BEEF-vdW run on Sr₂HgAsSb (#36) finished: volume of the unit cell (Z = 4) = 653.0 Å³, volume per atom = 32.65 Å³